At the r2SCAN meta-GGA level, Ba4Mg(CN2)4F2 (space group P2_1/c) shows an electron mass 12° off the ab-plane normal of 1.3 m0, an effective mass of electrons along the crystallographic b axis of 1.9 m0 and an electron m* at 12° relative to the a axis of 4.2 m0.
According to r2SCAN+rVV10, Cs3NaZn2Cl8 (space group P-3m1) has an electron effective mass in the ab plane of 0.43 m0 and an electron effective mass along the c axis of 0.45 m0.